Computed values

DFT-PBE run on NbMnN [I4_1md, no. 109] finished: volume of the unit cell = 140.2 Å³, number of atoms in the cell = 12, volume per atom = 11.68 Å³
DFT-r2SCAN run on Sc3Rh4P4 [Immm, no. 71] finished: volume of the unit cell (Z = 2) = 328.7 Å³, volume per atom = 14.94 Å³
revPBE run on ErVO4 [I41/amd] finished: volume of the unit cell = 326.2 Å³, number of atoms in the cell = 24
DFT-r2SCAN run on ScZrIrCu [F-43m, no. 216] finished: volume of the unit cell (16 atoms) = 275.4 Å³, volume per atom = 17.21 Å³
DFT-PBEsol run on TiV2Sb [P42/mmc] finished: volume of the unit cell = 122.0 Å³, number of formula units Z = 2
SCAN+rVV10 run on ordered TiSb0.5P0.5 [P6_3/mmc, no. 194] finished: volume of the unit cell = 141.7 Å³, number of atoms in the cell = 8
r2SCAN+rVV10 run on C16H16N4O [P-1] finished: volume of the unit cell = 678.6 Å³, number of formula units Z = 2, volume per atom = 9.170 Å³
r2SCAN+U run on NiTcO3 [R32] finished: volume of the unit cell (hexagonal axes) = 314.1 Å³, number of formula units Z = 6
r2SCAN+rVV10 run on ZrAuAl [P-6m2] finished: volume of the unit cell = 54.89 Å³, number of formula units Z = 1
DFT-r2SCAN run on HfPd [P4/nmm, no. 129] finished: volume of the unit cell (Z = 2) = 72.66 Å³, volume per atom = 18.16 Å³
DFT-r2SCAN run on Ba2AgCuAs2 [P-6m2, no. 187] finished: volume of the unit cell (Z = 1) = 159.7 Å³, volume per atom = 26.62 Å³
DFT-r2SCAN run on LiNi12O13 [R-3m] finished: volume of the unit cell (hexagonal axes) = 696.5 Å³, number of atoms in the cell = 78, volume per atom = 8.930 Å³
optB86b-vdW run on Mg2BiN [R-3m, no. 166] finished: volume of the unit cell (hexagonal axes) = 211.3 Å³, number of formula units Z = 3
r2SCAN+rVV10 run on Sr3Au2 [R-3] finished: volume of the unit cell (hexagonal axes, Z = 9) = 1464 Å³
DFT-PBE run on Hf3SnO8 [P4/mmm, no. 123] finished: volume of the unit cell = 133.5 Å³, number of atoms in the cell = 12
MACE-MPA-0 (machine-learned potential) run on Mo2C [Pbcn] finished: volume of the unit cell (Z = 4) = 148.7 Å³
PBE+D3(BJ) run on ZrTiN2Cl2 [Pmm2, no. 25] finished: volume of the unit cell = 108.2 Å³, number of formula units Z = 1, volume per atom = 18.04 Å³
r2SCAN+U run on Ni2V4O9 [Cc, no. 9] finished: volume of the unit cell = 594.6 Å³, number of formula units Z = 4
vdW-DF-cx run on Pt2B [P6_3/mmc, no. 194] finished: volume of the unit cell = 76.02 Å³, number of atoms in the cell = 6
optB88-vdW run on CdBi3N [Pm-3m, no. 221] finished: volume of the unit cell (Z = 1) = 130.3 Å³
SCAN run on CaZrP2O8 [P-3m1, no. 164] finished: volume of the unit cell = 156.9 Å³, number of formula units Z = 1
RPBE run on β-SiC finished: volume of the unit cell = 85.09 Å³, number of atoms in the cell = 8
PBE+D3 run on InGaAlSb3 [P3m1, no. 156] finished: volume of the unit cell = 188.6 Å³, number of atoms in the cell = 6, volume per atom = 31.44 Å³
DFT-PBEsol run on CsS3Cl [R3m, no. 160] finished: volume of the unit cell (hexagonal axes) = 585.0 Å³, number of formula units Z = 3